DFT results

r²SCAN gives TaNbGaC [P-3m1] a volume of the unit cell of 114.4 Å³ and a number of atoms in the cell of 8.
MACE-MPA-0 (machine-learned potential) predicts that Sc<sub>4</sub>CoAu<sub>2</sub>Ga [R-3m] has a volume of the unit cell (hexagonal axes) of 444.0 Å³ and a number of atoms in the cell of 24.
r²SCAN predicts that AlB2-type magnesium diboride [P6/mmm] has a volume of the unit cell (3 atoms) of 28.62 Å³.
CHGNet 0.3.0 (machine-learned potential) predicts that LuIn<sub>3</sub> [Pm-3m] has a volume of the unit cell (4 atoms) of 97.86 Å³ and a volume per atom of 24.46 Å³.
GGA-PBEsol predicts that Mg<sub>6</sub>ZnHg<sub>3</sub>S<sub>2</sub>Te<sub>8</sub> [Cm] has a volume of the unit cell (40 atoms) of 1242 Å³ and a volume per atom of 31.06 Å³.
r²SCAN predicts that LaAu [Pnma] has a volume of the unit cell (8 atoms) of 220.9 Å³ and a volume per atom of 27.61 Å³.
r²SCAN gives trizinc divanadate [R-3m] a volume of the unit cell (hexagonal axes, 39 atoms) of 430.2 Å³.
SevenNet-l3i5 (machine-learned potential) gives TaTi<sub>5</sub>C<sub>4</sub>Si<sub>2</sub> [P3m1] a volume of the unit cell (12 atoms) of 146.9 Å³ and a volume per atom of 12.24 Å³.